Within DFT-r2SCAN, HfRhPdZn [I-4m2] is found to have a number of electrons in occupied 3d states per Zn atom of 9.9 and a centroid of the occupied Zn 3d PDOS (EF = 0) of -7.45 eV. Within DFT-r2SCAN, SrSnGeO₅ [#15] (calculated at 600 K) is found to have a lattice component of thermal conductivity (κl) of 2.3 W/mK, a κ_lat without phonon-isotope scattering of 2.3 W/mK, a lattice contribution to the thermal conductivity with 100 nm grains of 2.0 W/mK, a thermal diffusivity of the lattice of 0.82 mm²/s, a constant-volume heat capacity of 2.82 MJ/(m³ K) and a Cv-weighted anharmonic phonon linewidth as % of frequency of 5.1. Pd(111) deposited on B-type pentoxide-type Nb₂O₅(110) was studied in r²SCAN+rVV10 (remark: this method failed a lab check: a work of adhesion's change between two substrates), where its interfacial cleavage energy equals 1.15 J m-2, its W_adh (upper limit 2 × metal surface energy) equals 1.15 J m-2 and its Young–Dupré contact angle equals 113 °. Within DFT-r2SCAN, NiCu₂Zn₃ [#164] (remark: metallic, and in good metals electrons carry most of the heat) is found to have a Pugh's ratio B/G of 3.85, a speed of sound (longitudinal) of 4.75 km s⁻¹, a shear wave velocity of 2.09 km s⁻¹, a mean sound velocity vm of 2.36 km s⁻¹, a TD of 305 K and a minimal lattice thermal conductivity (k_min) of 0.94 W/mK. A P vacancy (V_P) in NdPS [#62] was studied in r²SCAN with HSE06 band edges (remark: 4f levels left out), where its double donor level (2+/+) above Ev equals 0.12 eV, its double donor level (2+/+) below Ec equals 0.64 eV, its donor level (+/0) above Ev equals 0.13 eV, its donor level (+/0) below Ec equals 0.64 eV, its acceptor level (0/-) above Ev equals 0.39 eV and its acceptor level (0/-) below Ec equals 0.37 eV. Within r²SCAN+rVV10, TaNF2 [Pbca] is found to have a volume of 11.8 Å³/atom. Within DFT-r2SCAN, LiLa₃GeS₇ [#173] is found to have a Pugh's ratio B/G of 1.90, a speed of sound (longitudinal) of 4.98 km s⁻¹, a shear wave velocity of 2.77 km s⁻¹, a mean sound velocity vm of 3.09 km s⁻¹, a TD of 324 K and a minimal lattice thermal conductivity (k_min) of 0.73 W/mK. the Cr(110)–1L-PtTe₂ interface was studied in r²SCAN+rVV10 (remark: the sheet didn't stay whole), where its unrelaxed W_sep equals 2.01 J m-2, its monolayer–substrate separation equals 2.39 Å, its work function Φ of the contact equals 5.05 eV and its vacuum level shift on adding the 2D layer equals -0.356 eV. Within r²SCAN with the coupling to phonons, Hf₂GaSb₃ [#115] is found to have a linear specific heat coefficient at the r2SCAN level of 6.63 mJ/(mol K²). Within r²SCAN+rVV10 shifted to the HSE06 gap, C₁₁H₁₂N₂O₂ [#2] is found to have a refractive index at 589 nm in a direction 37° from the a axis of 1.62, a RI at 589 nm (30° from the c axis) of 1.83 and a principal refractive index at 589 nm (43° from b) of 1.98. Within r²SCAN+rVV10, RhTe₅ [#65] is found to have a plasma energy ħω_p of 5.39 eV, an rms band velocity at the Fermi level of 9.48 ×10⁵ m/s, a bulk resistivity × electron mean free path of 17.8 ×10⁻¹⁶ Ω m², a smallest principal plasma frequency of 1.75 eV, a largest principal value of ωp of 9.00 eV and a resistivity–mean free path product along the best axis of 6.85 ×10⁻¹⁶ Ω m². Pb4Fe3O8Cl [P4/mmm] (at 12 GPa) was studied in DFT-r2SCAN, where its magnetic moment equals 0.77 μ_B/atom. Within DFT (LDA), TaMoW₃ [#107] is found to have a ΔHf of -0.08 eV atom⁻¹. Within r²SCAN+rVV10, Sr₂TiO₄(001) on a Ge(100) substrate is found to have a minimum interfacial distance of 1.96 Å and a potential step due to the interface dipole of -3.34 eV. SrSn₃Se₄ [#6] was studied in r²SCAN with spin–orbit coupling (remark: The undoped crystal's own electrons and holes change the coefficient by 10 μV/K or more up to 10¹⁸ per cm³ at 900 K, and the second set's often at heavier doping and lower temperature too. Those values hang on the gap, and on giving electrons and holes the same relaxation time. r2SCAN usually makes a gap too narrow. HSE06 gives these bands a gap of 0.83 eV), where its thermoelectric power of the undoped crystal at 600 K with density-of-states scattering equals 159 μV/K and its thermoelectric power of the undoped crystal at 900 K with density-of-states scattering equals 149 μV/K. Na₂PtO₃ [#70] (calculated at 600 K) was studied in DFT-r2SCAN, where its phononic part of the thermal conductivity for heat flow along the crystallographic a axis equals 4.9 W/mK, its phonon thermal conductivity along b equals 5.4 W/mK and its phonon thermal conductivity parallel to c equals 5.2 W/mK.